crystal  space group  system  method  remark  result
ordered MgSe0.75S0.25  #31  fluorine incorporated on the sulfur sublattice (F_S)  r²SCAN+rVV10 with HSE06 band edges  -  zero-phonon transition energy for hole capture by the q = 0 defect 2.93 eV; relaxation energy for hole capture in charge state 0 0.92 eV; average phonon energy for hole capture in charge state 0 30 meV; lower-bound estimate of the Huang–Rhys parameter S for hole trapping in charge state 0 30.6; classical activation barrier to radiationless hole capture at a centre of charge 0 1.09 eV; luminescence band maximum for radiative capture of a hole by the defect with charge 0 2.01 eV
SrCaMgSbAs  #36  oxygen incorporated on the antimony sublattice (O_Sb)  r²SCAN+rVV10 with HSE06 band edges  -  zero-phonon transition energy for hole capture by the q = 0 defect 1.19 eV; relaxation energy for hole capture in charge state 0 0.77 eV
rhombohedral bismuth(III) iodide  -  magnesium incorporated on the bismuth sublattice (Mg_Bi)  r²SCAN+rVV10 with HSE06 band edges  further charges may be stable  ZPL (e⁻ capture at q = 0) 2.34 eV; lattice reorganization energy λ (e⁻ capture, initial q = 0) 0.97 eV; mean phonon energy Eph for capture of an electron by the 0 charge state 14 meV; lower bound to the Huang-Rhys S factor for electron capture at a centre in charge state 0 69.9; classical energy barrier to non-radiative electron capture by the defect in charge state 0 0.48 eV; peak emission energy Eem for electron capture at charge 0 (if radiative) 1.37 eV
Ruddlesden-Popper Ba2ZrO4  -  zirconium-on-barium antisite (Zr_Ba)  r²SCAN with HSE06 band edges  further charges may be stable  zero-phonon transition energy for hole capture by the q = +1 defect 4.26 eV; relaxation energy for hole capture in charge state +1 1.78 eV; average phonon energy for hole capture in charge state +1 36 meV; classical activation barrier to radiationless hole capture at a centre of charge +1 0.87 eV; luminescence band maximum for radiative capture of a hole by the defect with charge +1 2.48 eV; luminescence band width at 300 K for capture of a hole by the defect with charge +1 0.77 eV
Y2OS2  #14  chromium incorporated on the yttrium sublattice (Cr_Y), 4e Wyckoff site, (x, y, z) = (0.36, 0.55, 0.25)  r²SCAN with HSE06 band edges  further charges may be stable  ZPL (e⁻ capture at q = 0) 1.94 eV; lattice reorganization energy λ (e⁻ capture, initial q = 0) 0.80 eV; mean phonon energy Eph for capture of an electron by the 0 charge state 31 meV; lower bound to the Huang-Rhys S factor for electron capture at a centre in charge state 0 25.7; classical energy barrier to non-radiative electron capture by the defect in charge state 0 0.41 eV; peak emission energy Eem for electron capture at charge 0 (if radiative) 1.14 eV
rutile tin(IV) oxide  #136  oxygen self-interstitial (O_i)  DD-RSH-CAM  -  ZPL (e⁻ capture at q = +1) 2.23 eV; lattice reorganization energy λ (e⁻ capture, initial q = +1) 1.73 eV; mean phonon energy Eph for capture of an electron by the +1 charge state 105 meV; classical energy barrier to non-radiative electron capture by the defect in charge state +1 0.04 eV
RuMo2Se4  #2  fluorine incorporated on the selenium sublattice (F_Se), atomic position 2i: 0.28, 0.79, 0.78  r²SCAN with HSE06 band edges  further charges may be stable  zero-phonon transition energy for hole capture by the q = 0 defect 0.65 eV; relaxation energy for hole capture in charge state 0 0.27 eV; average phonon energy for hole capture in charge state 0 17 meV; lower-bound estimate of the Huang–Rhys parameter S for hole trapping in charge state 0 16.1; classical activation barrier to radiationless hole capture at a centre of charge 0 0.13 eV; luminescence band maximum for radiative capture of a hole by the defect with charge 0 0.38 eV
K2LiInAs2  #64  oxygen incorporated on the arsenic sublattice (O_As), frac. coords [0, 0.1, 0.23], Wyckoff symbol 8f  r²SCAN+rVV10 with HSE06 band edges  further charges may be stable  zero-phonon transition energy for hole capture by the q = -1 defect 1.17 eV; relaxation energy for hole capture in charge state -1 0.41 eV; average phonon energy for hole capture in charge state -1 23 meV; lower-bound estimate of the Huang–Rhys parameter S for hole trapping in charge state -1 18.0; classical activation barrier to radiationless hole capture at a centre of charge -1 0.35 eV; luminescence band maximum for radiative capture of a hole by the defect with charge -1 0.76 eV
silver thioaluminate  #156  vacancy on the sulfur sublattice (V_S), Wyckoff 1c, x = 2/3, y = 1/3, z = 0.26  r²SCAN with HSE06 band edges  further charges may be stable; The perfect crystal gains by a distortion that a defect or a carrier set off in another calculation, so it is probably unstable at 0 K, and these numbers are for the undistorted form  zero-phonon transition energy for hole capture by the q = 0 defect 1.57 eV; relaxation energy for hole capture in charge state 0 0.54 eV; average phonon energy for hole capture in charge state 0 25 meV; lower-bound estimate of the Huang–Rhys parameter S for hole trapping in charge state 0 21.9; classical activation barrier to radiationless hole capture at a centre of charge 0 0.49 eV; luminescence band maximum for radiative capture of a hole by the defect with charge 0 1.03 eV
SrBe3O4  P-62c  interstitial Be  r²SCAN with HSE06 band edges  -  zero-phonon transition energy for hole capture by the q = +1 defect 3.45 eV; relaxation energy for hole capture in charge state +1 2.11 eV; luminescence band maximum for radiative capture of a hole by the defect with charge +1 1.35 eV; luminescence band width at 300 K for capture of a hole by the defect with charge +1 0.92 eV
defect spinel Zn2Ti3O8  -  titanium-on-zinc antisite (Ti_Zn)  r²SCAN with HSE06 band edges  further charges may be stable  zero-phonon transition energy for hole capture by the q = +1 defect 3.92 eV; relaxation energy for hole capture in charge state +1 0.75 eV; average phonon energy for hole capture in charge state +1 79 meV; lower-bound estimate of the Huang–Rhys parameter S for hole trapping in charge state +1 9.5; classical activation barrier to radiationless hole capture at a centre of charge +1 3.37 eV; luminescence band maximum for radiative capture of a hole by the defect with charge +1 3.17 eV
W2MoSe6  #187  hydrogen interstitial defect (H_i)  r²SCAN+rVV10 with HSE06 band edges  -  zero-phonon transition energy for hole capture by the q = 0 defect 1.16 eV; relaxation energy for hole capture in charge state 0 0.18 eV; average phonon energy for hole capture in charge state 0 28 meV; lower-bound estimate of the Huang–Rhys parameter S for hole trapping in charge state 0 6.2; classical activation barrier to radiationless hole capture at a centre of charge 0 1.39 eV; luminescence band maximum for radiative capture of a hole by the defect with charge 0 0.99 eV
Ge4Se9  #29  iodine incorporated on the selenium sublattice (I_Se), site 4a: 0.15 0.3 0.09  HSE06  -  zero-phonon transition energy for hole capture by the q = 0 defect 1.36 eV; relaxation energy for hole capture in charge state 0 0.71 eV; average phonon energy for hole capture in charge state 0 15 meV; lower-bound estimate of the Huang–Rhys parameter S for hole trapping in charge state 0 47.1; classical activation barrier to radiationless hole capture at a centre of charge 0 0.15 eV; luminescence band maximum for radiative capture of a hole by the defect with charge 0 0.65 eV
tetragonal scheelite lutetium orthoniobate  -  tungsten incorporated on the niobium sublattice (W_Nb)  r²SCAN with HSE06 band edges  further charges may be stable  zero-phonon transition energy for hole capture by the q = 0 defect 3.98 eV
Cd4TeSe3  P-43m  Te on Cd's site  HSE06  -  ZPL (e⁻ capture at q = +1) 0.78 eV; lattice reorganization energy λ (e⁻ capture, initial q = +1) 0.54 eV; mean phonon energy Eph for capture of an electron by the +1 charge state 16 meV; lower bound to the Huang-Rhys S factor for electron capture at a centre in charge state +1 32.8; classical energy barrier to non-radiative electron capture by the defect in charge state +1 0.03 eV
Li2(OH)I  #62  iodine self-interstitial (I_i)  r²SCAN with HSE06 band edges  -  ZPL (e⁻ capture at q = 0) 3.48 eV; lattice reorganization energy λ (e⁻ capture, initial q = 0) 0.97 eV; mean phonon energy Eph for capture of an electron by the 0 charge state 36 meV; classical energy barrier to non-radiative electron capture by the defect in charge state 0 1.61 eV; peak emission energy Eem for electron capture at charge 0 (if radiative) 2.50 eV; emission FWHM at 300 K for electron capture in charge state 0 0.57 eV
Sr2Bi2O2Se3  #12  tin incorporated on the bismuth sublattice (Sn_Bi)  r²SCAN with HSE06 band edges  further charges may be stable  ZPL (e⁻ capture at q = 0) 1.27 eV; lattice reorganization energy λ (e⁻ capture, initial q = 0) 0.47 eV; mean phonon energy Eph for capture of an electron by the 0 charge state 24 meV; lower bound to the Huang-Rhys S factor for electron capture at a centre in charge state 0 19.8; classical energy barrier to non-radiative electron capture by the defect in charge state 0 0.34 eV; peak emission energy Eem for electron capture at charge 0 (if radiative) 0.80 eV
MgZn2S3  #44  vacancy on the zinc sublattice (V_Zn)  r²SCAN with HSE06 band edges  further charges may be stable  ZPL (e⁻ capture at q = -1) 2.04 eV; lattice reorganization energy λ (e⁻ capture, initial q = -1) 0.55 eV; mean phonon energy Eph for capture of an electron by the -1 charge state 28 meV; lower bound to the Huang-Rhys S factor for electron capture at a centre in charge state -1 19.6; classical energy barrier to non-radiative electron capture by the defect in charge state -1 1.00 eV; peak emission energy Eem for electron capture at charge -1 (if radiative) 1.49 eV
BiRhO3  Pnma  O vacancy, site 8d at 0.19 0.54 0.67  r²SCAN with HSE06 band edges  -  zero-phonon transition energy for hole capture by the q = -1 defect 1.03 eV; relaxation energy for hole capture in charge state -1 0.21 eV; average phonon energy for hole capture in charge state -1 31 meV; lower-bound estimate of the Huang–Rhys parameter S for hole trapping in charge state -1 6.6; classical activation barrier to radiationless hole capture at a centre of charge -1 0.82 eV; luminescence band maximum for radiative capture of a hole by the defect with charge -1 0.82 eV
h-BN  P63/mmc  Li on B's site  DD-RSH-CAM  -  ZPL (e⁻ capture at q = 0) 3.54 eV; lattice reorganization energy λ (e⁻ capture, initial q = 0) 0.74 eV; mean phonon energy Eph for capture of an electron by the 0 charge state 123 meV; lower bound to the Huang-Rhys S factor for electron capture at a centre in charge state 0 6.0; classical energy barrier to non-radiative electron capture by the defect in charge state 0 2.67 eV; peak emission energy Eem for electron capture at charge 0 (if radiative) 2.80 eV
Zr2ON2  #1  vacancy on the nitrogen sublattice (V_N), site 1a: 0.49 0.8 0.52  r²SCAN with HSE06 band edges  further charges may be stable  zero-phonon transition energy for hole capture by the q = +2 defect 1.51 eV; average phonon energy for hole capture in charge state +2 49 meV
alpha-trisilicon tetranitride  -  carbon incorporated on the nitrogen sublattice (C_N), site 2a: 0 0 0.29  HSE06  -  ZPL (e⁻ capture at q = 0) 3.57 eV; lattice reorganization energy λ (e⁻ capture, initial q = 0) 0.94 eV; mean phonon energy Eph for capture of an electron by the 0 charge state 93 meV; lower bound to the Huang-Rhys S factor for electron capture at a centre in charge state 0 10.0; classical energy barrier to non-radiative electron capture by the defect in charge state 0 1.85 eV; peak emission energy Eem for electron capture at charge 0 (if radiative) 2.63 eV
CdSO4·H2O  #14  carbon incorporated on the oxygen sublattice (C_O), 4e Wyckoff site, (x, y, z) = (0.11, 0.74, 0.61)  r²SCAN with HSE06 band edges  -  ZPL (e⁻ capture at q = +1) 2.87 eV; lattice reorganization energy λ (e⁻ capture, initial q = +1) 1.25 eV; mean phonon energy Eph for capture of an electron by the +1 charge state 104 meV; classical energy barrier to non-radiative electron capture by the defect in charge state +1 0.53 eV; peak emission energy Eem for electron capture at charge +1 (if radiative) 1.63 eV; emission FWHM at 300 K for electron capture in charge state +1 0.86 eV
Th2O(PO4)2  Cmce  N on O's site, site 16g at 0.17 0.18 0.42  r²SCAN with HSE06 band edges  -  ZPL (e⁻ capture at q = 0) 4.46 eV; lattice reorganization energy λ (e⁻ capture, initial q = 0) 1.34 eV; mean phonon energy Eph for capture of an electron by the 0 charge state 75 meV; lower bound to the Huang-Rhys S factor for electron capture at a centre in charge state 0 17.9; classical energy barrier to non-radiative electron capture by the defect in charge state 0 1.81 eV; peak emission energy Eem for electron capture at charge 0 (if radiative) 3.12 eV